We ran r2SCAN+rVV10 on rhombohedral gallium oxide (01-12)/iron diselenide (010) and found that its work of separation is 1.05 J/m², its shortest distance across is 2.16 Å and its interface dipole is -0.31 eV. When Sr2ZrVO6 [P21/c] is calculated with r2SCAN+U, the electron mass (along b) is 0.64 m_e, the electron mass (along a) is 0.73 m_e and the electron mass (normal to the ab plane) is 44 m_e. We ran r2SCAN on CaSrNaNF₂(0001) [P3m1] (remark: may be polar) and found that its surface energy is 0.70 J/m2. We ran SevenNet-l3i5 (machine-learned potential) on BaLaZn2Si2 [P-3m1] (+2% biaxial strain in the (0001) plane, other dimensions held) (remark: without LO-TO splitting) and found that its top optical phonon is 216 cm-1. When Bi₈Rh₃Y₄ [P-4m2] is calculated with r2SCAN+rVV10, the net spin moment (with spin-orbit coupling) is 0.82 μB per formula unit. When Zn₂SrBaO₂Se₂ [P3m1] is calculated with r2SCAN, the strongest infrared line is 535 cm-1, the strongest infrared line's intensity is 972 km/mol, the total infrared intensity is 3389 km/mol and the highest polar longitudinal frequency is 600 cm-1. When Co₃Na₅F₁₄ [P2₁/c] is calculated with HSE06, the sizes of the largest moments within atomic spheres (Co) is 3.19 μB and the sizes of the largest moments within atomic spheres (F) is 0.15 μB. We ran r2SCAN on NaGdS₂O₈ [P2₁/m] and found that its elastic constant (C11) is 94.6 GPa, its elastic constant (C12) is 18.5 GPa, its elastic constant (C13) is 23.9 GPa, its elastic constant (C22) is 154 GPa, its elastic constant (C23) is 20.1 GPa and its elastic constant (C33) is 55.3 GPa. We ran r2SCAN on AuCs₂As [Cmcm] and found that its density is 6.020 g/cm³, its mean distance to the nearest neighbour is 3.100 Å, its lattice constant a is 11.15 Å, its lattice constant b is 7.817 Å, its lattice constant c is 6.809 Å and its mean distance from the As site to its 2 nearest neighbours is 2.501 Å. When BaGe₂PN₅ [Pna2₁] is calculated with r2SCAN+rVV10, the net moment is 0.00 μB/atom. When HfLaGe₃(11-20) [P6₃/mmc] (9.6 Å film) is calculated with r2SCAN, the work function is 4.08 eV. When Al₁₂Fe₇ [P-1] is calculated with r2SCAN+DMFT at 600 K with a fixed double counting, the magnetic ions' share of the states at the poorer edge of the gap by DMFT, taken as 0 if there is no gap or a wide band sets it is 0.00 %. When ErHSe [P-6m2] is calculated with r2SCAN, the mean Bader charge (Er) is 1.85 e, the mean Bader charge (H) is -0.62 e and the mean Bader charge (Se) is -1.23 e. When La₄Te₃SeS₃ [C2] (on the lattice of Y4Te3SeS3) is calculated with DD-r2SCANH, the calculated smallest direct gap is 2.439 eV. When Ga₃NiY [Pnma] is calculated with r2SCAN, the energy of formation is -0.62 eV/atom. We ran r2SCAN on ZrNiBaS₃ [Cmcm] and found that its band centre from the Fermi level (filled shells, S 3p) is -4.58 eV.